compound, symmetry, theory, mean interband ε2 from 800 to 2500 nm
fluorite-type ScH2, -, DFT (r2SCAN), 0.21
tetragonal Ba2PdAl4Si3, P-4m2, DFT (r2SCAN), 35
tetragonal YPt3Sn, I4mm, DFT (r2SCAN), 32
tetragonal LaAcSn6, P4/mmm, DFT (r2SCAN), 43
hexagonal Nb3SeS3, P6_3/m, DFT (r2SCAN), 8.6
tetragonal CaLa2MgIr, P4/mmm, DFT (r2SCAN), 31
Nb4CuGaC2, P-6m2, DFT (r2SCAN), 44
tetragonal LaRuGa5, P4/mmm, DFT (r2SCAN), 33
monoclinic Y3Ir2Ge4, C2/m, DFT (r2SCAN), 31
orthorhombic Hf4AlN2, Cmcm, DFT (r2SCAN), 28
Zr8Rh3Ag, P4/mmm, DFT (r2SCAN), 44
CuAu2Zn, I-4m2, DFT (r2SCAN), 26
monoclinic Ta2PtTe6, C2/m, r²SCAN+rVV10, 10
LaMg2GeN, Cmcm, DFT (r2SCAN), 3.4
monoclinic BaAu4Ge2, C2/m, DFT (r2SCAN), 29
Sc3RhIn2Al3, P-62m, DFT (r2SCAN), 29
orthorhombic MoMnB3, Cmcm, DFT (r2SCAN), 45
ScRhP, P-62m, DFT (r2SCAN), 17
LaMgFeAl2, P4/mmm, DFT (r2SCAN), 19
orthorhombic Cu3Au2Ga, Cmmm, DFT (r2SCAN), 27
rhombohedral Ba2Pd6BiAs, R-3m, DFT (r2SCAN), 21
rhombohedral Sr2RhPt3, R-3m, DFT (r2SCAN), 41
tetragonal BaAgZnSb2, I-4m2, r²SCAN+rVV10, 12
tetragonal RhIr, I4_1/amd, DFT (r2SCAN), 77